When Hf3C2N [P-3m1] (+3.6% shear strain between [0001] and [1-100]) is calculated with SevenNet-0 (machine-learned potential), the ΔE vs. the undeformed cell is 7.402 meV atom⁻¹ and the shear component of the stress tensor is 5.415 GPa. When Nb3CN2 [Immm, #71] (+4.5% shear strain between [010] and [001]) is calculated with PET-OMAD-S (machine-learned potential), the ΔE vs. the undeformed cell is 8.581 meV atom⁻¹ and the shear component of the stress tensor is 5.516 GPa. We ran DFT-PBEsol on delafossite CuAlO2 [R-3m] (+1% biaxial strain in the (10-10) plane) and found that its ΔE vs. the undeformed cell is 2.733 meV atom⁻¹ and its average in-plane normal stress (+ tensile, − compressive) is 4.641 GPa. We ran PET-OMat-S (machine-learned potential) on Bi2O2Se [I4/mmm, #139] (+2.4% shear strain between [100] and [001]) and found that its ΔE vs. the undeformed cell is 0.305 meV atom⁻¹ and its shear component of the stress tensor is 0.215 GPa. When CaGa4O7 [C2/c, #15] (+1.5% shear strain between [100] and [010]) is calculated with DFT-PBEsol, the ΔE vs. the undeformed cell is 0.195 meV atom⁻¹ and the shear component of the stress tensor is 0.307 GPa. We ran DFT (r2SCAN) on eta-AuSn4 [Ccce] (+4.5% shear strain between [010] and [001]) (remark: doubtful) and found that its ΔE vs. the undeformed cell is 1.879 meV atom⁻¹. We ran TM on YRhTe [F-43m, #216] (-0.8% biaxial strain in the (111) plane) and found that its ΔE vs. the undeformed cell is 1.694 meV atom⁻¹ and its average in-plane normal stress (+ tensile, − compressive) is -1.466 GPa. We ran GFN1-xTB (tight binding) on Ti3HfCN3 [P4/mmm] (+4.5% uniaxial strain along [110]) and found that its ΔE vs. the undeformed cell is 18.91 meV atom⁻¹ and its uniaxial stress (+ tensile, − compressive) is 12.74 GPa. We ran MACE-MPA-0 (machine-learned potential) on ScZnRhO4 [Imma, #74] (+1.5% biaxial strain in the (100) plane, other dimensions held) and found that its ΔE vs. the undeformed cell is 5.410 meV atom⁻¹ and its average in-plane normal stress (+ tensile, − compressive) is 4.742 GPa. We ran DFT-PBEsol on KBa2BiO5 [Immm, #71] (-3% biaxial strain in the (010) plane, other dimensions held) and found that its ΔE vs. the undeformed cell is 23.46 meV atom⁻¹ and its average in-plane normal stress (+ tensile, − compressive) is -7.230 GPa. We ran GFN1-xTB (tight binding) on B2AsN [P-4m2, #115] (+0.5% biaxial strain in the (001) plane) and found that its ΔE vs. the undeformed cell is 0.627 meV atom⁻¹ and its average in-plane normal stress (+ tensile, − compressive) is 2.123 GPa. We ran SevenNet-0 (machine-learned potential) on Cu6MoO8 [Pm-3, #200] (-1.2% uniaxial strain along [110]) and found that its ΔE vs. the undeformed cell is 0.110 meV atom⁻¹ and its uniaxial stress (+ tensile, − compressive) is -0.288 GPa. We ran DFT (r2SCAN) on MgO [Fm-3m, #225] (+1.2% biaxial strain in the (110) plane) and found that its ΔE vs. the undeformed cell is 2.970 meV atom⁻¹ and its average in-plane normal stress (+ tensile, − compressive) is 4.740 GPa. When zinc-blende BeS [F-43m] (+2% biaxial strain in the (110) plane) is calculated with mBEEF, the ΔE vs. the undeformed cell is 7.723 meV atom⁻¹ and the average in-plane normal stress (+ tensile, − compressive) is 4.344 GPa. When Ag2PbO2 [C2/c, #15] (+1.2% biaxial strain in the (010) plane) is calculated with r2SCAN+rVV10, the ΔE vs. the undeformed cell is 1.421 meV atom⁻¹ and the average in-plane normal stress (+ tensile, − compressive) is 1.103 GPa. When wurtzite AlN [P63mc] (+2.25% shear strain between [0001] and [11-20]) is calculated with DFT (r2SCAN), the ΔE vs. the undeformed cell is 2.028 meV atom⁻¹ and the shear component of the stress tensor is 2.773 GPa. We ran DFT-PBEsol on RuWMoO8 [Cm, #8] (+1.5% biaxial strain in the (100) plane, other dimensions held) (remark: doubtful) and found that its ΔE vs. the undeformed cell is 8.833 meV atom⁻¹. We ran DFT (r2SCAN) on BeGa2Te4 [I-4, #82] (+2% biaxial strain in the (001) plane) and found that its ΔE vs. the undeformed cell is 4.479 meV atom⁻¹ and its average in-plane normal stress (+ tensile, − compressive) is 1.243 GPa.